Computed values

| compound | symmetry | theory | Frohlich binding (hole) [meV] | Frohlich binding (electron) [meV] |
|---|---|---|---|---|
| alpha-Ga4GeO8 | C2/m | r2SCAN meta-GGA | 426 | 97 |
| cubic ordered In0.875Al0.125Sb | F-43m | r2SCAN meta-GGA | 3 | 1 |